G₀W₀@r²SCAN, with spin-orbit coupling where it matters, averaged at 300 K, over all directions run on Ag2HgGeSeS3 [Pmn21], start: r²SCAN, carriers: electrons finished: mean effective mass of conduction electrons from one-shot GW = 0.141 m_e